Calculated properties

orthorhombic Cs1 Cu1 Se3 Th1 (Cmcm, #63) by r2SCAN+rVV10 → cell volume V 723.4 Å³, number of formula units Z 4
trigonal Al2 As1 In6 P7 (P3m1, #156) by PET-OMAD-S (machine-learned potential) → cell volume V 390.9 Å³, number of formula units Z 1
Ta2W2C3 (Pmc21) by DFT-r2SCAN → cell volume V (14 atoms) 164.1 Å³
trigonal Ga1 In3 S2 Se2 (P3m1, #156) by PBE+D3(BJ) → cell volume V (8 atoms) 214.3 Å³
hexagonal Al1 Ir3 Tm2 (P63/mmc, #194) by DFT-r2SCAN → cell volume V (12 atoms) 207.1 Å³
rhombohedral Bi1 La1 O6 Ra2 (R-3, #148) by PET-MAD-S 1.6 (machine-learned potential) → cell volume V (hexagonal axes, 30 atoms) 530.1 Å³, volume per atom 17.67 Å³
rhombohedral Ag3 Au1 Se2 (R32, #155) by r2SCAN+D4 → cell volume V (hexagonal axes) 455.2 Å³, number of formula units Z 3
ScMn2Si2 (I4/mmm) by PET-OMat-S (machine-learned potential) → cell volume V (10 atoms) 146.2 Å³